First-principles data

Crystal  Space group  System  Theory  Remark  Result
(111)-oriented Al$_{20}$Cr$_{2}$Y surface  #227  terminated by 3 Al, with CrAl$_{3}$ beneath  DFT-r2SCAN  -  work function φ 4.39 eV
C$_{18}$H$_{17}$N$_{3}$O  #11  -  r2SCAN+rVV10  -  minimum hydrogen–nitrogen bond distance d$_{min}$ 1.02 angstrom; minimum carbon–hydrogen bond distance d$_{min}$ 1.08 angstrom; minimum carbon–oxygen bond distance d$_{min}$ 1.24 angstrom; minimum carbon–nitrogen bond distance d$_{min}$ 1.33 angstrom
Ga$_{4}$InAg$_{3}$Ba$_{2}$  #115  -  DFT-r2SCAN  -  In 5p orbital occupancy per atom 2.3; centroid of the occupied In 5p PDOS (E$_{F}$ = 0) -3.11 eV; Ga 4s orbital occupancy per atom 1.4; centroid of the occupied Ga 4s PDOS (E$_{F}$ = 0) -5.92 eV; Ga 4p orbital occupancy per atom 2.5; centroid of the occupied Ga 4p PDOS (E$_{F}$ = 0) -2.23 eV
Ga$_{4}$Ti$_{3}$  #139  -  DFT-r2SCAN  -  absorption cross section per particle volume (C$_{abs}$/V) for a small sphere immersed in water, 400 to 700 nm 13 μm²/μm³; absorption cross section per particle volume (C$_{abs}$/V) for a small sphere immersed in water, 700 to 1350 nm 5.9 μm²/μm³
Be$_{2}$ZnSe$_{3}$  #9  Zn vacancy, in the growth that favours it most  r2SCAN with HSE06 band edges  -  ΔE$_{f}$(q = +2) with the Fermi energy at the VBM 2.11 eV; ΔE$_{f}$(q = -1) with the Fermi energy at the VBM 2.49 eV; ΔE$_{f}$(q = -2) with the Fermi energy at the VBM 3.89 eV
MnGeSe$_{3}$  #11  -  r2SCAN+rVV10  -  theoretical band gap 0.00 eV
barium orthogermanate (Ba$_{2}$GeO$_{4}$)  #14  Ge vacancy  DFT-HSE06  -  (-2/0) transition level above the valence band 2.83 eV; (-2/0) transition level below the conduction band 3.00 eV; (-4/-2) transition level above the valence band 3.32 eV; (-4/-2) transition level below the conduction band 2.50 eV
AcAg$_{2}$NaCl$_{6}$  #146  -  r2SCAN+rVV10  -  theoretical E$_{g}$^dir 2.97 eV; theoretical E$_{g}$ (with SOC) 2.94 eV
Zr$_{4}$BN$_{3}$  #221  -  DFT-HSE06  -  theoretical band gap 0.00 eV
antiperovskite Ca3BiN  Pm-3m  C on N's site, in the growth that favours it most  r2SCAN with HSE06 band edges  -  ΔE$_{f}$(q = 0) with the Fermi energy at the VBM 1.14 eV; ΔE$_{f}$(q = -1) with the Fermi energy at the VBM 1.70 eV
Mo2Tc2C3  P-6m2  (10-15) surface  DFT-r2SCAN  -  surface energy σ 3.46 J m-2
Pr2Nb2O7Cl2  C2/m  -  DFT-r2SCAN  -  electron m* (∥ b) 1.9 mₑ; electron effective mass along c 4.0 mₑ
BaBSe$_{3}$  #14  -  r2SCAN+rVV10  -  C44 7.3 GPa; C55 24.6 GPa; C66 21.6 GPa; C15 -0.6 GPa; C25 2.7 GPa; C35 0.0 GPa
cubic zinc selenide  -  antisite Se on the Zn sublattice  DFT-HSE06  -  ZPL (e⁻ capture at q = +1) 1.77 eV; Franck–Condon relaxation energy on electron trapping by the +1 charge state 0.50 eV; average phonon energy ⟨ħω⟩ for electron trapping at a defect of charge +1 23 meV; classical CC-diagram barrier to nonradiative electron trapping by a defect of charge +1 0.82 eV; vertical emission energy for radiative electron capture by the +1 state 1.27 eV; emission linewidth at 300 K for electron capture by the +1 charge state 0.39 eV
Ga$_{8}$As$_{7}$P  #216  -  HSE06 + spin-orbit coupling  -  Seebeck coefficient α at 900 K without doping -457 μV K⁻¹
PdZnTl$_{2}$F$_{6}$  #123  -  DFT-r2SCAN  -  average QTAIM atomic volume of Tl 25.4 Å³; average QTAIM atomic volume of Zn 8.7 Å³; average QTAIM atomic volume of Pd 13.7 Å³; average QTAIM atomic volume of F 12.8 Å³
rock-salt YBi  Fm-3m  neutral Bi vacancy, Bi-rich  r2SCAN+rVV10  -  formation energy before relaxation 3.39 eV
BaZnAl3  I4mm  -  DFT-r2SCAN  -  reflectivity for light of wavelength 450 nm 59 %; reflectivity for light of wavelength 550 nm 57 %; reflectivity for light of wavelength 633 nm 57 %; reflectivity for light of wavelength 650 nm 56 %
Ru (0001)/Sn-terminated SrSnO$_{3}$ (010) (orthorhombic perovskite type) stack  -  -  r2SCAN+rVV10 with HSE06 band edges  -  electron Schottky barrier 0.85 eV
Sr$_{4}$SbAsO  #107  O vacancy  r2SCAN+rVV10 with HSE06 band edges  further charges may be stable  unpaired electron count at charge +2 0.00; unpaired electron count at charge +1 1; unpaired electron count at charge 0 0.00
GaIr$_{2}$Nb$_{2}$Sb  #122  Ge substituting for Sb  DFT-HSE06  -  acceptor ionization energy (-1/0) 0.00 eV; (-1/0) acceptor level below the conduction band 0.97 eV
MgAg$_{2}$P$_{2}$S$_{6}$  #15  holes  HSE06 + spin-orbit coupling  -  thermopower S with 1e+18 carriers/cm³ at 300 K 591 μV K⁻¹; thermopower S with 1e+19 carriers/cm³ at 300 K 395 μV K⁻¹; thermopower S with 1e+20 carriers/cm³ at 300 K 214 μV K⁻¹; thermopower S with 1e+21 carriers/cm³ at 300 K 91 μV K⁻¹
In$_{4}$ZnAs$_{4}$Te  #9  -  DFT-HSE06  -  theoretical E$_{g}$^dir 0.71 eV
Ba3MgTa2O9  P-3m1  O vacancy, site 6i at 0.17 0.83 0.68, in the growth that favours it most  r2SCAN with HSE06 band edges  further charges may be stable  ΔE$_{f}$(q = +2) with the Fermi energy at the VBM -6.14 eV; ΔE$_{f}$(q = +1) with the Fermi energy at the VBM -2.73 eV; ΔE$_{f}$(q = 0) with the Fermi energy at the VBM 1.48 eV
gallium nitride (GaN)  #136  at 600 K  DFT-r2SCAN  -  50% thermal conductivity accumulation frequency 82 cm⁻¹; 90% thermal conductivity accumulation frequency 209 cm⁻¹
CuMg2GeSe4  I-42m  -  r2SCAN+rVV10  metallic, and in good metals electrons carry most of the heat  B/G ratio 7.44; longitudinal speed of sound 3.89 km s⁻¹; v$_{t}$ 1.31 km s⁻¹; average speed of sound 1.49 km s⁻¹; θ$_{D}$ 152 K; minimum lattice thermal conductivity κ$_{min}$ 0.43 W/mK
GaY$_{5}$S$_{5}$  #12  -  DFT-r2SCAN  -  product of resistivity and electron mean free path along the least favourable axis 146 ×10⁻¹⁶ Ω m²
tantalum monoxide (TaO)  #166  -  DFT-r2SCAN  -  E$_{form}$ -2.07 eV atom⁻¹
RhZnSr$_{3}$O$_{6}$  #167  -  DFT-r2SCAN  -  magnetic moment per atom 0.09 μ_B/atom
Ga$_{5}$Co$_{2}$Hf  #139  -  MACE-MPA-0 (machine-learned potential)  -  incompressibility 122 GPa
molybdenum(VI) oxide (MoO$_{3}$)  #33  -  DFT-r2SCAN  -  average QTAIM atomic volume of Mo 9.1 Å³; average QTAIM atomic volume of O 14.8 Å³
Ca2VO4  Pbam  -  r2SCAN+U  -  C44 102 GPa; C55 62.0 GPa; C66 92.2 GPa